GGA-PBEsol predicts that the strontium niobium titanium oxide Sr₂NbTiO₆ in No. 87 has a unit cell volume (Z = 2) of 246.8 Å³.